Simulation summary

With r2SCAN, we obtain for ErTl (space group Pm-3m) a wavelength (dip in reflectance) of 720 nm and a reflectance (dip in reflectance) of 60 %.
With HISS+SOC, we obtain for ordered In0.5Al0.5P (space group I-42d) (-3% (001) biaxial strain) a volume of 21.8 Å³/atom.